crystal	space group	method	result
Ce4Ga2O4S5	P1	r2SCAN	volume of the unit cell (Z = 1) 281.8 Å³
ZnV₃O(PO₄)₃	P2₁, No. 4	r²SCAN+U	volume of the unit cell (Z = 2) 481.6 Å³
AlGaSSe₂	P4₃, No. 78	PET-OMat-S (machine-learned potential)	volume of the unit cell 569.6 Å³; number of atoms in the cell 20
Mg₂PtO₄	Cmmm, No. 65	r2SCAN	volume of the unit cell (Z = 2) 154.3 Å³
W2Mo2Ge3Si5	P4mm	HSE06	volume of the unit cell 166.7 Å³; number of formula units Z 1; volume per atom 13.89 Å³
NbPd₉Cd₂	P4/mmm, No. 123	r2SCAN	volume of the unit cell (Z = 1) 188.5 Å³; volume per atom 15.71 Å³
CrGa₂Sb₂	Ibam, No. 72	PBEsol	volume of the unit cell 401.6 Å³; number of formula units Z 4; volume per atom 20.08 Å³
CaZnCl₄	P2/m, No. 10	PBE+D3(BJ)	volume of the unit cell (6 atoms) 145.9 Å³
TiHf₂NbC₄	R3m, No. 160	r2SCAN	volume of the unit cell (hexagonal axes, 24 atoms) 278.1 Å³
BaMgIn2	Fm-3m	optPBE-vdW	volume of the unit cell (Z = 4) 498.1 Å³
Cs4SnGeI7Cl5	P1	r²SCAN+D3(BJ)-ATM	volume of the unit cell 702.0 Å³; number of formula units Z 1
Sr₃GaO₂	C2/m, No. 12	r2SCAN	volume of the unit cell 3273 Å³; number of atoms in the cell 144; volume per atom 22.73 Å³